Calculated properties

Task: estimate the DFT (r2SCAN) result for Ni5GaAs (P4/mmm).
Answer: unit cell volume (Z = 1) 83.30 Å³ and volume per atom 11.90 Å³

Task: estimate the DFT-PBE result for LaB6 (Pm-3m).
Answer: volume of the unit cell (7 atoms) 71.58 Å³ and volume per atom 10.23 Å³

Q: What does DFT (r2SCAN) give for LiLa2PdO6 (P21/c)?
A: The unit-cell volume is 244.0 Å³ and the number of formula units Z is 2.

Task: estimate the BEEF-vdW result for YZrAs (I4/mmm).
Answer: unit cell volume 267.0 Å³, number of atoms in the cell 12 and volume per atom 22.25 Å³

Task: estimate the MACE-MPA-0 (machine-learned potential) result for MnFe3PtNi3 (Imm2).
Answer: unit cell volume 195.8 Å³, number of atoms in the cell 16 and volume per atom 12.24 Å³

Q: What does HISS give for ReSTe (F-43m)?
A: The unit cell volume is 1011 Å³ and the number of formula units Z is 16.

Task: estimate the DFT (r2SCAN) result for Co3AlGa2 (P-3m1).
Answer: cell volume (6 atoms) 68.40 Å³

Task: estimate the MACE-MPA-0 (machine-learned potential) result for Ti2PtAu (Cmmm).
Answer: volume of the unit cell 129.7 Å³, number of formula units Z 2 and volume per atom 16.21 Å³